Simulation summary

Crystal; Space group; Case; Theory; Remark; Result
In₃AsS₂; Pmn2₁, orthorhombic; element: S; BSE on r2SCAN; -; "depth of the S K edge's first peak under the conduction band by the Bethe-Salpeter equation -0.4 eV; linear dichroism of the S K edge 0.12 Mb"
Ru₄NbHf₃; Pmmm, orthorhombic; -; r2SCAN meta-GGA; -; "unscreened plasma energy of free electrons 4.21 eV; least unscreened plasma energy over polarisations 3.20 eV; lowest plasmon 12.98 eV; sunlight absorbed by an opaque piece 45 %; daylight through a 10 nm film 18 %; width of hyperbolic range 0.00 eV"
Ba₃BO₃P; P6₃/mmc, hexagonal; -; r2SCAN meta-GGA; -; "vibrational free energy (50 K) 60 meV/atom; vibrational free energy (100 K) 56 meV/atom; vibrational free energy (200 K) 38 meV/atom; vibrational free energy (298 K) 12 meV/atom; vibrational free energy (600 K) -106 meV/atom; vibrational free energy (1000 K) -318 meV/atom"
AlFeTeO₆; P3̄1c, trigonal; evaluated at temperature T = 600 K; r2SCAN+U; -; "frequency below which heat is carried in 100 nm grains (50%) 118 cm-1; frequency below which heat is carried in 100 nm grains (90%) 333 cm-1"
Sc2AuIn; Fm-3m; -; r2SCAN meta-GGA; -; formation energy -0.66 eV/atom
y-Y₂Si₂O₇; -; carbon-for-oxygen substitution, Wyckoff site 2e at 0.99, 0.25, 0.34, growth conditions giving the lowest defect formation energy; r2SCAN with HSE06 band edges; further charges may be stable; formation energy with Fermi level at valence band top (charge -2) 12.43 eV
SnGaPdIrSr; P4/nmm, tetragonal; (1 0 0) slab, outermost layer SnGaPdIrSr, subsurface SnGaPdIrSr; r2SCAN meta-GGA; -; surface energy 0.98 J/m2
TlAgSe₂O₈; C2/m, monoclinic; -; HSE06 hybrid DFT; -; theoretical band gap 2.01 eV